Within r2SCAN, 121Sb Mössbauer spectroscopy of monoclinic Ba2CeSbO6 in C2/m is found to have a Sb isomer shift relative to InSb of 8.07 mm/s, an electric quadrupole interaction parameter eQV_zz for antimony of 0.09 mm/s, a Vzz(Sb) of 0.22 ×10²¹ V/m² and a ηQ(Sb) of 0.98. tetragonal SrZrPd2 in P4/mmm ((001) biaxial strain, ε = -0.5%) was studied in PBEsol (remark: doubtful: the k-mesh, or the interpolation on it, may be too coarse; without LO-TO splitting), where its highest-frequency Γ mode without LO–TO splitting equals 181 cm-1. Within r2SCAN, SrHf(PO4)2 in C2/c is found to have an avg. Bader charge (Sr) of 1.73 e, an avg. Bader charge (Hf) of 2.83 e, an avg. Bader charge (P) of 3.89 e and an avg. Bader charge (O) of -1.54 e. Within r2SCAN, the rhombohedral BaRh2In(11-20) surface in R-3m (thickness t = 11.5 Å) is found to have a mean distance to the closest neighbouring atom of 2.690 angstrom, a slab thickness between the outermost nuclei of 9.745 angstrom and a minimum atomic pair distance r_min of 2.563 angstrom.